Computed values

| Formula | Space group | System | Theory | Remark | Formation energy (E_F = E_g/2) [eV] |
|---|---|---|---|---|---|
| rock-salt CaO | Fm-3m | Mg_Ca, at the chemical potential limit most favorable to the defect | r²SCAN with HSE06 band edges | - | 0.73 |
| argyrodite (Ag8GeS6) | - | Sb_Ge, at the chemical potential limit most favorable to the defect | r²SCAN with HSE06 band edges | - | 0.29 |
| HfZrO4 | P21 | Zn on Zr's site, in the growth that favours it most | r²SCAN with HSE06 band edges | further charges may be stable | 0.27 |
| Sr4Hf3SnO12 | P-1 | Sn vacancy, in the growth that favours it most | r²SCAN with HSE06 band edges | - | 1.73 |
| NaP | P2_12_12_1 | As_P, Wyckoff site 4a, (x, y, z) = (0.15, 0.18, 0.12), atomic chemical potentials minimizing the defect formation energy | r²SCAN with HSE06 band edges | - | 0.03 |
| Ga2Te5 | I4/m | Se_Te, Wyck. 8h, x/a = 0.19, y/b = 0.33, z/c = 0, allowed chemical potentials that minimize the defect's E_f | r²SCAN+rVV10 with HSE06 band edges | - | 0.16 |
| Ga5P3Se3 | Pmm2 | V_Ga, Wyckoff site 1a, (x, y, z) = (0, 0, 0), atomic chemical potentials minimizing the defect formation energy | r²SCAN with HSE06 band edges | further charges may be stable | 1.84 |
| Ba2CaF6 | Immm | La_Ca, at the chemical potential limit most favorable to the defect | r²SCAN with HSE06 band edges | further charges may be stable | -2.97 |
| AlVO4 | P-1 | V vacancy, site 2i at 0.0 0.5 0.76, in the growth that favours it most | r²SCAN with HSE06 band edges | further charges may be stable | 6.21 |
| Zn2Si2SbAs3 | C2 | V_Si, at the chemical potential limit most favorable to the defect | r²SCAN with HSE06 band edges | further charges may be stable | 1.73 |
| AgBiP2S6 | P-1 | Cl on S's site, site 2i at 0.18 0.82 0.08, in the growth that favours it most | r²SCAN+rVV10 with HSE06 band edges | - | 0.51 |
| Y2Mo4O15 | P2_1/c | N_O, 4e site at (0.26, 0.64, 0.38), most favorable growth conditions for the defect | r²SCAN with HSE06 band edges | further charges may be stable | 4.28 |
| CsErCdTe3 | Cmcm | N_Te, 8f site at (0, 0.38, 0.54), most favorable growth conditions for the defect | r²SCAN+rVV10 with HSE06 band edges | further charges may be stable | 1.85 |
| 2H-WTe2 | - | N_Te, at the chemical potential limit most favorable to the defect | r²SCAN+rVV10 with HSE06 band edges | - | 1.40 |
| LiNbO3-type MgSnO3 | - | V_O, at the chemical potential limit most favorable to the defect | r²SCAN with HSE06 band edges | further charges may be stable | 0.63 |
| 10H-SiC | P3m1 | H_i, at the chemical potential limit most favorable to the defect | r²SCAN with HSE06 band edges | - | 2.73 |
| B-Ta2O5 | - | H_i, at the chemical potential limit most favorable to the defect | r²SCAN with HSE06 band edges | - | -0.12 |
| c-Zr3N4 | - | Al_Zr, reservoirs: phases into which the host would decompose | r²SCAN with HSE06 band edges | - | 2.41 |
| Ag2Ta4O11 | R-3c | Ni on Ta's site, site 6b at 0 0 0, in equilibrium with the phases into which the crystal would decompose | r²SCAN with HSE06 band edges | - | 0.73 |
| MoSeS | P-3m1 | Se vacancy, in the growth that favours it most | r²SCAN+rVV10 with HSE06 band edges | - | 1.62 |
| SrSiO3 | P-1 | F_O, Wyckoff position 2i (0.13, 0.6, 0.06), at the chemical potential limit that most favours the defect | r²SCAN with HSE06 band edges | - | 0.03 |
| ordered Mg0.2Hg0.8S | I-4m2 | V_S, 2c position, (x, y, z) = (0, 0.5, 0.25), growth chemical potentials minimizing the defect's E_form | r²SCAN+rVV10 with HSE06 band edges | further charges may be stable | 0.36 |
| Cu2CdGeTe2S2 | C2 | Al on Ge's site, in the growth that favours it most | r²SCAN with HSE06 band edges | - | 0.77 |
| Sb2S3 | P-1 | Sb_S, Wyckoff position 2i (0.28, 0.43, 0.61), at the chemical potential limit that most favours the defect | r²SCAN+rVV10 with HSE06 band edges | - | 1.08 |
| Ir2S3 | Pbcn | V_Ir, at the chemical potential limit most favorable to the defect | r²SCAN with HSE06 band edges | further charges may be stable | 1.81 |
| NaBa3TaO6 | R-3c | Ta vacancy, in the growth that favours it most | r²SCAN with HSE06 band edges | further charges may be stable | 2.37 |
| CaB5O8(OH)·H2O | P2_1/c | H_i, at the chemical potential limit most favorable to the defect | r²SCAN+rVV10 with HSE06 band edges | - | 1.18 |
| Ba4Ti3O10 | Fmm2 | V_O, 8c position, (x, y, z) = (0, 0.07, 0.52), growth chemical potentials minimizing the defect's E_form | r²SCAN with HSE06 band edges | further charges may be stable | -2.70 |
| GeSiSe3 | C2/m | Al_Si, at the chemical potential limit most favorable to the defect | r²SCAN+rVV10 with HSE06 band edges | further charges may be stable | -0.19 |
| delafossite AgRhO2 | - | H_i, at the chemical potential limit most favorable to the defect | r²SCAN with HSE06 band edges | further charges may be stable | 2.19 |
| BaGeTeO6 | P-6c2 | H_i, at the chemical potential limit most favorable to the defect | r²SCAN with HSE06 band edges | further charges may be stable | 0.48 |
| CaFe2O4-type BaLa2O4 | - | V_O, 4c position, (x, y, z) = (0.49, 0.25, 0.28), growth chemical potentials minimizing the defect's E_form | r²SCAN with HSE06 band edges | further charges may be stable | -1.60 |